Within GGA-PBEsol, Cd2TeSe (space group Pmc2_1, No. 26) is found to have a conventional cell volume of 249.1 Å³ and a number of formula units Z of 2.

Within PBE+U, the ruthenium cobalt oxide RuCo5O8 (space group Cm, No. 8) is found to have a unit cell volume of 305.5 Å³ and a number of atoms in the cell of 28.

Within PET-OMAD-S (machine-learned potential), the titanium aluminum nitride Ti3AlN4 (space group P3m1, No. 156) is found to have a unit-cell volume (Z = 1) of 92.04 Å³.

Within DFT-LDA, SnNbS2Se2 (space group P-3m1, No. 164) is found to have a volume of the unit cell (Z = 1) of 125.9 Å³.

intermetallic AgAl (space group Fd-3m, No. 227) was studied in MACE-MPA-0 (machine-learned potential), where its unit cell volume (16 atoms) equals 275.3 Å³ and its volume per atom equals 17.21 Å³.

Within GGA-PBE, CaGa2Sb2 (space group R-3m) is found to have a unit-cell volume (hexagonal axes) of 432.1 Å³, a number of atoms in the cell of 15 and a volume per atom of 28.80 Å³.

half-Heusler NiYSb was studied in r2SCANh, where its volume of the unit cell equals 252.1 Å³ and its number of atoms in the cell equals 12.

Within PET-OMat-S (machine-learned potential), intermetallic Li2AgAl (space group F-43m, No. 216) is found to have a unit cell volume (Z = 4) of 250.8 Å³.

intermetallic Pt2Al (space group Pnma, No. 62) was studied in EAM (force field) (remark: doubtful: it relaxed to a cell whose proportions differ from the given one's by over 8%), where its unit cell volume equals 180.3 Å³ and its number of formula units Z equals 4.

Within PET-MAD-S 1.6 (machine-learned potential), SrFe2P2 (space group I4/mmm) is found to have a unit cell volume of 164.6 Å³ and a number of atoms in the cell of 10.

stannite copper manganese tin selenide was studied in GGA-PBE, where its unit cell volume (Z = 2) equals 388.1 Å³ and its volume per atom equals 24.25 Å³.

intermetallic CaZn3In (space group I4mm, No. 107) was studied in GGA-PBEsol, where its cell volume (Z = 2) equals 200.8 Å³.

the indium bismuth tantalum oxide InBiTa2O8 (space group P-1, No. 2) was studied in WC, where its volume of the conventional unit cell equals 305.8 Å³, its number of formula units Z equals 2 and its volume per atom equals 12.74 Å³.

MnP-type nickel monosilicide (space group Pnma, No. 62) was studied in DFT-LDA, where its conventional cell volume (Z = 4) equals 92.32 Å³.

Within MS2, the chromium hafnium oxide CrHf7O16 (space group P1, No. 1) is found to have a conventional cell volume (24 atoms) of 266.9 Å³.

Within SOGGA, orthorhombic calcium zirconium oxide is found to have a unit-cell volume of 254.0 Å³, a number of formula units Z of 4 and a volume per atom of 12.70 Å³.

Within r²SCAN, A15 niobium-germanium is found to have a unit cell volume (Z = 2) of 136.2 Å³.

TaSiGe2 (space group P3m1, No. 156) was studied in MACE-MPA-0 (machine-learned potential) (remark: doubtful: it relaxed to a cell whose proportions differ from the given one's by over 8%), where its conventional cell volume (Z = 3) equals 259.8 Å³ and its volume per atom equals 21.65 Å³.

Mg2GeTe4 (space group Fd-3m, No. 227) was studied in r2SCAN+rVV10, where its unit cell volume equals 1658 Å³ and its number of atoms in the cell equals 56.

Within DFT-LDA, cobalt(II) orthosilicate (space group Pnma, No. 62) is found to have a conventional cell volume of 267.4 Å³ and a number of formula units Z of 4.

Within r2SCAN+rVV10, the thallium hafnium telluride TlHf2Te6 (space group Amm2, No. 38) is found to have a cell volume (18 atoms) of 551.3 Å³.

intermetallic RhCo2Ni2Al5 (space group P4/mmm, No. 123) was studied in HSE, where its cell volume equals 117.9 Å³ and its number of atoms in the cell equals 10.

the scandium aluminum nitride ScAlN2 (space group P4/mmm, No. 123) was studied in PET-OMat-S (machine-learned potential), where its unit cell volume equals 40.84 Å³ and its number of formula units Z equals 1.

Ca3SiS (space group P3m1, No. 156) was studied in r2SCAN+SOC, where its cell volume V equals 142.3 Å³ and its number of atoms in the cell equals 5.